DFT results

[optB88-vdW] Ga3BP4 (R3m): calculated smallest direct gap = 0.660 eV
[HSE06] Ba4AuAsI2 (#10): sizes of the largest moments within atomic spheres (Au) = 0.14 μB, sizes of the largest moments within atomic spheres (Ba) = 0.11 μB